Compound  Space group  Functional  Adhesion energy per unit area on GaN(10−10) at the r²SCAN+rVV10 level [J/m^2]
ZrNb2Al4  I4/mmm  r2SCAN+rVV10  2.87